formula & space group & theory & unit cell volume (Z = 1) [Å³] \\
\hline
trigonal Pt$_{7}$Ag$_{9}$Ga$_{2}$ & P3m1 & r²SCAN & 302.6 \\